Calculated properties

Q: What does r2SCAN give for BaHfGeO5 in C2/c?
A: The magnetic moment per formula unit is 0.00 μB.

Task: estimate the PBEsol result for L12 Ni3Pt in Pm-3m.
Answer: magnetic moment per formula unit 2.38 μB